{"compound": "Ti4AuZn", "space_group": "P4/mmm", "method": "r2SCAN", "convex hull distance ΔE_hull [meV atom⁻¹]": 65, "E_coh [eV/atom]": 4.22, "N(EF) [per eV per atom]": 0.64, "bare Sommerfeld coefficient [mJ/(mol K²)]": 9.12, "calculated density [g/cm³]": 7.61, "formation energy with SOC [eV/atom]": -0.293}
{"compound": "CuNiInF6", "space_group": "P-31c", "method": "r2SCAN+U", "convex hull distance ΔE_hull [meV atom⁻¹]": 136, "N(EF) [per eV per atom]": 0.13, "bare Sommerfeld coefficient [mJ/(mol K²)]": 2.79, "calculated density [g/cm³]": 5.11}
{"compound": "Ni2RhGa", "space_group": "I-4m2", "method": "r2SCAN", "convex hull distance ΔE_hull [meV atom⁻¹]": 59, "E_coh [eV/atom]": 4.71, "N(EF) [per eV per atom]": 0.62, "bare Sommerfeld coefficient [mJ/(mol K²)]": 5.84, "calculated density [g/cm³]": 9.91}
{"compound": "Tb4Ni13C4", "space_group": "Cmmm", "method": "r2SCAN", "convex hull distance ΔE_hull [meV atom⁻¹]": 4, "N(EF) [per eV per atom]": 0.47, "bare Sommerfeld coefficient [mJ/(mol K²)]": 23.5, "calculated density [g/cm³]": 9.02}
{"compound": "Sc5Rh4Ga", "space_group": "P4/mmm", "method": "r2SCAN", "convex hull distance ΔE_hull [meV atom⁻¹]": 9, "E_coh [eV/atom]": 5.46, "N(EF) [per eV per atom]": 0.32, "bare Sommerfeld coefficient [mJ/(mol K²)]": 7.6, "calculated density [g/cm³]": 6.91}
{"compound": "Mg3Ag4Ga4", "space_group": "C2/m", "method": "r2SCAN", "convex hull distance ΔE_hull [meV atom⁻¹]": 23, "E_coh [eV/atom]": 2.65, "N(EF) [per eV per atom]": 0.31, "bare Sommerfeld coefficient [mJ/(mol K²)]": 7.9, "calculated density [g/cm³]": 6.65}
{"compound": "Y7S", "space_group": "Cmcm", "method": "r2SCAN", "convex hull distance ΔE_hull [meV atom⁻¹]": 99, "E_coh [eV/atom]": 4.44, "N(EF) [per eV per atom]": 0.64, "bare Sommerfeld coefficient [mJ/(mol K²)]": 12.08, "calculated density [g/cm³]": 4.55}
{"compound": "La5Cu6", "space_group": "Cmmm", "method": "r2SCAN", "convex hull distance ΔE_hull [meV atom⁻¹]": 16, "E_coh [eV/atom]": 4.07, "N(EF) [per eV per atom]": 0.74, "bare Sommerfeld coefficient [mJ/(mol K²)]": 19.1, "calculated density [g/cm³]": 6.79}
{"compound": "Pt5Cu4Al", "space_group": "P4/mmm", "method": "r2SCAN", "convex hull distance ΔE_hull [meV atom⁻¹]": 48, "E_coh [eV/atom]": 5.13, "N(EF) [per eV per atom]": 0.46, "bare Sommerfeld coefficient [mJ/(mol K²)]": 10.9, "calculated density [g/cm³]": 15.44, "formation energy with SOC [eV/atom]": -0.351}
{"compound": "Ba2Pd6ZnIn", "space_group": "R-3", "method": "r2SCAN", "convex hull distance ΔE_hull [meV atom⁻¹]": 80, "E_coh [eV/atom]": 3.82, "N(EF) [per eV per atom]": 0.41, "bare Sommerfeld coefficient [mJ/(mol K²)]": 9.6, "calculated density [g/cm³]": 8.19}
{"compound": "ScAgZn10", "space_group": "Pmmm", "method": "r2SCAN", "convex hull distance ΔE_hull [meV atom⁻¹]": 80, "E_coh [eV/atom]": 1.90, "N(EF) [per eV per atom]": 0.33, "bare Sommerfeld coefficient [mJ/(mol K²)]": 9.5, "calculated density [g/cm³]": 7.14}
{"compound": "CaRuO3", "space_group": "I4/mcm", "method": "r2SCAN", "convex hull distance ΔE_hull [meV atom⁻¹]": 53, "E_coh [eV/atom]": 5.40, "N(EF) [per eV per atom]": 0.26, "bare Sommerfeld coefficient [mJ/(mol K²)]": 3.05, "calculated density [g/cm³]": 5.50, "expt.": "CaRuO3 (Pnma): Sommerfeld coefficient = 84 mJ/(mol K²) (polycrystal, specific heat)"}
{"compound": "SrCa3Cu", "space_group": "Pm-3m", "method": "r2SCAN", "convex hull distance ΔE_hull [meV atom⁻¹]": 46, "E_coh [eV/atom]": 2.40, "N(EF) [per eV per atom]": 0.56, "bare Sommerfeld coefficient [mJ/(mol K²)]": 6.55, "calculated density [g/cm³]": 2.32}
{"compound": "CaGeSi", "space_group": "R-3m", "method": "r2SCAN", "convex hull distance ΔE_hull [meV atom⁻¹]": 10, "E_coh [eV/atom]": 4.04, "N(EF) [per eV per atom]": 0.15, "bare Sommerfeld coefficient [mJ/(mol K²)]": 1.08, "calculated density [g/cm³]": 3.47}
{"compound": "WPt5Cu2", "space_group": "I4/mmm", "method": "r2SCAN", "convex hull distance ΔE_hull [meV atom⁻¹]": 54, "E_coh [eV/atom]": 5.72, "N(EF) [per eV per atom]": 0.93, "bare Sommerfeld coefficient [mJ/(mol K²)]": 17.60, "calculated density [g/cm³]": 18.56, "formation energy with SOC [eV/atom]": -0.192}
{"compound": "MgZrAs", "space_group": "P4/nmm", "method": "r2SCAN", "convex hull distance ΔE_hull [meV atom⁻¹]": 120, "E_coh [eV/atom]": 4.19, "N(EF) [per eV per atom]": 0.47, "bare Sommerfeld coefficient [mJ/(mol K²)]": 3.30, "calculated density [g/cm³]": 5.44}
{"compound": "ScAgAu3", "space_group": "Cm", "method": "r2SCAN", "convex hull distance ΔE_hull [meV atom⁻¹]": 35, "E_coh [eV/atom]": 3.96, "N(EF) [per eV per atom]": 0.29, "bare Sommerfeld coefficient [mJ/(mol K²)]": 3.45, "calculated density [g/cm³]": 13.95, "formation energy with SOC [eV/atom]": -0.537}
{"compound": "Rb3Sn4Br12", "space_group": "Im-3", "method": "r2SCAN+rVV10", "convex hull distance ΔE_hull [meV atom⁻¹]": 69, "E_coh [eV/atom]": 2.97, "N(EF) [per eV per atom]": 0.14, "bare Sommerfeld coefficient [mJ/(mol K²)]": 6.3, "calculated density [g/cm³]": 3.91, "formation energy with SOC [eV/atom]": -1.164}
{"compound": "Y4BiTe3", "space_group": "Cmmm", "method": "r2SCAN+rVV10", "convex hull distance ΔE_hull [meV atom⁻¹]": 18, "E_coh [eV/atom]": 4.89, "N(EF) [per eV per atom]": 0.52, "bare Sommerfeld coefficient [mJ/(mol K²)]": 9.76, "calculated density [g/cm³]": 6.67, "formation energy with SOC [eV/atom]": -1.444}
{"compound": "CsLuCuSe3", "space_group": "P2_1/m", "method": "r2SCAN+rVV10", "convex hull distance ΔE_hull [meV atom⁻¹]": 36, "E_coh [eV/atom]": 4.29, "N(EF) [per eV per atom]": 0.55, "bare Sommerfeld coefficient [mJ/(mol K²)]": 7.74, "calculated density [g/cm³]": 5.83}
{"compound": "Rh5IrIn6", "space_group": "P2/m", "method": "r2SCAN", "convex hull distance ΔE_hull [meV atom⁻¹]": 11, "E_coh [eV/atom]": 4.52, "N(EF) [per eV per atom]": 0.32, "bare Sommerfeld coefficient [mJ/(mol K²)]": 9.1, "calculated density [g/cm³]": 11.7, "formation energy with SOC [eV/atom]": -0.456}
{"compound": "FeGa5", "space_group": "I4/mcm", "method": "r2SCAN", "convex hull distance ΔE_hull [meV atom⁻¹]": 57, "E_coh [eV/atom]": 3.15, "N(EF) [per eV per atom]": 0.34, "bare Sommerfeld coefficient [mJ/(mol K²)]": 4.86, "calculated density [g/cm³]": 7.00}
{"compound": "Sc3Mg2Pd2", "space_group": "C2/m", "method": "r2SCAN", "convex hull distance ΔE_hull [meV atom⁻¹]": 57, "E_coh [eV/atom]": 3.88, "N(EF) [per eV per atom]": 0.72, "bare Sommerfeld coefficient [mJ/(mol K²)]": 11.83, "calculated density [g/cm³]": 4.53}
{"compound": "Sc2Pt2InGa3", "space_group": "Cm", "method": "r2SCAN", "convex hull distance ΔE_hull [meV atom⁻¹]": 27, "E_coh [eV/atom]": 4.68, "N(EF) [per eV per atom]": 0.35, "bare Sommerfeld coefficient [mJ/(mol K²)]": 6.64, "calculated density [g/cm³]": 9.38, "formation energy with SOC [eV/atom]": -0.886}
{"compound": "SrLa5Al3", "space_group": "P6_3/mcm", "method": "r2SCAN", "convex hull distance ΔE_hull [meV atom⁻¹]": 58, "E_coh [eV/atom]": 3.84, "N(EF) [per eV per atom]": 0.95, "bare Sommerfeld coefficient [mJ/(mol K²)]": 20.16, "calculated density [g/cm³]": 5.10}
{"compound": "YMg4Pd5", "space_group": "P4/mmm", "method": "r2SCAN", "convex hull distance ΔE_hull [meV atom⁻¹]": 31, "E_coh [eV/atom]": 3.87, "N(EF) [per eV per atom]": 0.41, "bare Sommerfeld coefficient [mJ/(mol K²)]": 9.7, "calculated density [g/cm³]": 7.07}
{"compound": "Y2Pt", "space_group": "C2/m", "method": "r2SCAN", "convex hull distance ΔE_hull [meV atom⁻¹]": 44, "E_coh [eV/atom]": 5.59, "N(EF) [per eV per atom]": 0.66, "bare Sommerfeld coefficient [mJ/(mol K²)]": 4.62, "calculated density [g/cm³]": 7.85, "formation energy with SOC [eV/atom]": -0.939}
{"compound": "Pd4AuTe", "space_group": "Cmmm", "method": "r2SCAN", "convex hull distance ΔE_hull [meV atom⁻¹]": 51, "E_coh [eV/atom]": 3.85, "N(EF) [per eV per atom]": 0.44, "bare Sommerfeld coefficient [mJ/(mol K²)]": 6.18, "calculated density [g/cm³]": 12.47, "formation energy with SOC [eV/atom]": -0.162}
{"compound": "Ca3Al2Sn4", "space_group": "C2/m", "method": "r2SCAN", "convex hull distance ΔE_hull [meV atom⁻¹]": 40, "E_coh [eV/atom]": 3.42, "N(EF) [per eV per atom]": 0.13, "bare Sommerfeld coefficient [mJ/(mol K²)]": 2.88, "calculated density [g/cm³]": 4.43, "formation energy with SOC [eV/atom]": -0.479}
{"compound": "Zr3Rh2IrGa3", "space_group": "P-62m", "method": "r2SCAN", "convex hull distance ΔE_hull [meV atom⁻¹]": 27, "E_coh [eV/atom]": 5.74, "N(EF) [per eV per atom]": 0.53, "bare Sommerfeld coefficient [mJ/(mol K²)]": 11.25, "calculated density [g/cm³]": 9.55, "formation energy with SOC [eV/atom]": -0.891}
{"compound": "Li2IrCl6", "space_group": "R-3", "method": "r2SCAN+rVV10", "convex hull distance ΔE_hull [meV atom⁻¹]": 0.0, "E_coh [eV/atom]": 3.41, "N(EF) [per eV per atom]": 0.34, "bare Sommerfeld coefficient [mJ/(mol K²)]": 7.20, "calculated density [g/cm³]": 3.77, "formation energy with SOC [eV/atom]": -1.350}
{"compound": "MgFe2Pt9", "space_group": "P4/mmm", "method": "r2SCAN", "convex hull distance ΔE_hull [meV atom⁻¹]": 0.0, "E_coh [eV/atom]": 5.59, "N(EF) [per eV per atom]": 0.71, "bare Sommerfeld coefficient [mJ/(mol K²)]": 20.2, "calculated density [g/cm³]": 17.67, "formation energy with SOC [eV/atom]": -0.390}